Compound & Symmetry & Theory & Result \\
\hline
intermetallic CaAu2 & Imma & r²SCAN & interband ε2 (3 eV) 6.9; interband ε2 (5 eV) 5.2 \\
Ba3Mg2Sn9 & Immm & r²SCAN & interband ε2 (0.5 eV) 68; interband ε2 (0.75 eV) 31; interband ε2 (1 eV) 20; interband ε2 (1.25 eV) 21; interband ε2 (1.5 eV) 23; interband ε2 (2 eV) 22 \\
intermetallic Ba2Pd5Zn12 & R-3m & r²SCAN & interband ε2 (3 eV) 8.3; interband ε2 (5 eV) 4.8 \\
intermetallic TiPd5Al & P4/mmm & r²SCAN & interband ε2 (0.5 eV) 3.6; interband ε2 (0.75 eV) 10; interband ε2 (1 eV) 13; interband ε2 (1.25 eV) 20; interband ε2 (1.5 eV) 29; interband ε2 (2 eV) 42 \\
Rh2SiBi & Pmc21 & r²SCAN & interband ε2 (3 eV) 16; interband ε2 (5 eV) 11 \\
barium strontium bismuth nitride (BaSr2BiN) & P4/mmm & r²SCAN+rVV10 & interband ε2 (3 eV) 8.4; interband ε2 (5 eV) 5.0 \\
tungsten cobalt boride (WCo2B4) & Immm & r²SCAN & interband ε2 (0.5 eV) 29; interband ε2 (0.75 eV) 35; interband ε2 (1 eV) 35; interband ε2 (1.25 eV) 31; interband ε2 (1.5 eV) 32; interband ε2 (2 eV) 26 \\
intermetallic HfCu2Ga2 & I4/mmm & r²SCAN & interband ε2 (0.5 eV) 53; interband ε2 (0.75 eV) 34; interband ε2 (1 eV) 25; interband ε2 (1.25 eV) 17; interband ε2 (1.5 eV) 13; interband ε2 (2 eV) 14 \\